Computed values

Calculations on Co3ZnAl2 (space group P4/mmm) with DFT (r2SCAN) yield a field gradient Vzz (Zn) of -0.20 ×10²¹ V/m², a field gradient's asymmetry (Zn) of 0.00, a quadrupole coupling size (Zn) of 0.582 MHz, a highest NQR line (Zn) of 0.175 MHz and a field gradient Vzz (Al) of -0.03 ×10²¹ V/m².
Calculations on Sc2ZrMoO8 (space group Cmmm) with DFT (r2SCAN) yield a field gradient Vzz (Sc) of -2.71 ×10²¹ V/m², a field gradient's asymmetry (Sc) of 0.88, a quadrupole coupling size (Sc) of 14.4 MHz, a highest NQR line (Sc) of 2.83 MHz, a field gradient Vzz (Zr) of -15.8 ×10²¹ V/m² and a field gradient's asymmetry (Zr) of 0.85.
Calculations on CoRu2B2 (space group P4/mbm) with DFT (r2SCAN) yield a field gradient Vzz (Co) of -1.38 ×10²¹ V/m², a field gradient's asymmetry (Co) of 0.00, a quadrupole coupling size (Co) of 14.0 MHz, a highest NQR line (Co) of 3.00 MHz, a field gradient Vzz (Ru) of -3.76 ×10²¹ V/m² and a field gradient's asymmetry (Ru) of 0.28.
With DFT (r2SCAN), we obtain for LaPd5As2 (space group Immm) a field gradient Vzz (La) of -4.72 ×10²¹ V/m², a field gradient's asymmetry (La) of 0.11, a quadrupole coupling size (La) of 23.5 MHz, a highest NQR line (La) of 5.04 MHz, a field gradient Vzz (As) of -7.00 ×10²¹ V/m² and a field gradient's asymmetry (As) of 0.88.
With r²SCAN+rVV10, we obtain for Fr2NbNiS4 (space group Fddd) a field gradient Vzz (Fr) of -8.68 ×10²¹ V/m², a field gradient's asymmetry (Fr) of 0.73, a field gradient Vzz (Ni) of -17.3 ×10²¹ V/m², a field gradient's asymmetry (Ni) of 0.17, a quadrupole coupling size (Ni) of 67.7 MHz and a highest NQR line (Ni) of 34.0 MHz.
Calculations on RbGa(HPO3)2 (space group P63mc) with DFT (r2SCAN) yield a field gradient Vzz (Rb) of -1.44 ×10²¹ V/m², a field gradient's asymmetry (Rb) of 0.00, a quadrupole coupling size (Rb) of 4.65 MHz, a highest NQR line (Rb) of 2.33 MHz, a field gradient Vzz (Ga) of 1.46 ×10²¹ V/m² and a field gradient's asymmetry (Ga) of 0.00.
Calculations on Ag2V3SbS6 (space group Amm2) with DFT (r2SCAN) yield a field gradient Vzz (Ag) of -5.46 ×10²¹ V/m², a field gradient's asymmetry (Ag) of 0.71, a field gradient Vzz (Sb) of 46.8 ×10²¹ V/m², a field gradient's asymmetry (Sb) of 0.01, a quadrupole coupling size (Sb) of 614 MHz and a highest NQR line (Sb) of 184 MHz.
Calculations on Sr2Pd3AgGe4 (space group P-4m2) with DFT (r2SCAN) yield a field gradient Vzz (Sr) of 1.53 ×10²¹ V/m², a field gradient's asymmetry (Sr) of 0.40, a quadrupole coupling size (Sr) of 11.2 MHz, a highest NQR line (Sr) of 1.85 MHz, a field gradient Vzz (Ag) of 3.47 ×10²¹ V/m² and a field gradient's asymmetry (Ag) of 0.00.
With DFT (r2SCAN), we obtain for lead(II) chromate (space group P21/c) a field gradient Vzz (Pb) of 8.30 ×10²¹ V/m², a field gradient's asymmetry (Pb) of 0.30, a field gradient Vzz (Cr) of -1.66 ×10²¹ V/m², a field gradient's asymmetry (Cr) of 0.89, a quadrupole coupling size (Cr) of 6.02 MHz and a highest NQR line (Cr) of 3.38 MHz.
With r²SCAN+U, we obtain for FeInGaF6 (space group C2) a field gradient Vzz (Ga) of 1.09 ×10²¹ V/m², a field gradient's asymmetry (Ga) of 0.09, a quadrupole coupling size (Ga) of 4.51 MHz and a highest NQR line (Ga) of 2.26 MHz.
Calculations on Ca2ScZrBi4 (space group P2/m) with r²SCAN+rVV10 yield a field gradient Vzz (Sc) of -0.70 ×10²¹ V/m², a field gradient's asymmetry (Sc) of 0.56, a quadrupole coupling size (Sc) of 3.71 MHz, a highest NQR line (Sc) of 0.769 MHz, a field gradient Vzz (Zr) of -1.50 ×10²¹ V/m² and a field gradient's asymmetry (Zr) of 0.97.
Calculations on La12Co5Rh (space group C2/m) with r²SCAN+rVV10 yield a field gradient Vzz (Rh) of -1.94 ×10²¹ V/m² and a field gradient's asymmetry (Rh) of 0.05.
Calculations on Ba2ScO3F (space group I4mm) with DFT (r2SCAN) yield a field gradient Vzz (Sc) of 4.54 ×10²¹ V/m², a field gradient's asymmetry (Sc) of 0.00, a quadrupole coupling size (Sc) of 24.1 MHz, a highest NQR line (Sc) of 5.17 MHz, a field gradient Vzz (F) of 0.24 ×10²¹ V/m² and a field gradient's asymmetry (F) of 0.00.
Calculations on Cu2NiS3 (space group Cc) with DFT (r2SCAN) yield a field gradient Vzz (Ni) of -0.70 ×10²¹ V/m², a field gradient's asymmetry (Ni) of 0.57, a quadrupole coupling size (Ni) of 2.73 MHz and a highest NQR line (Ni) of 1.44 MHz.
Calculations on Cu2TeCl6 (space group R-3) with r²SCAN+rVV10 yield a field gradient Vzz (Cu) of 8.24 ×10²¹ V/m², a field gradient's asymmetry (Cu) of 0.00, a quadrupole coupling size (Cu) of 43.8 MHz, a highest NQR line (Cu) of 21.9 MHz, a field gradient Vzz (Te) of -2.74 ×10²¹ V/m² and a field gradient's asymmetry (Te) of 0.00.
With DFT (r2SCAN), we obtain for Hf2Ni2Cu2InAl (space group P-4m2) a field gradient Vzz (Ni) of 0.84 ×10²¹ V/m², a field gradient's asymmetry (Ni) of 0.61, a quadrupole coupling size (Ni) of 3.27 MHz, a highest NQR line (Ni) of 1.73 MHz, a field gradient Vzz (Cu) of 1.12 ×10²¹ V/m² and a field gradient's asymmetry (Cu) of 0.54.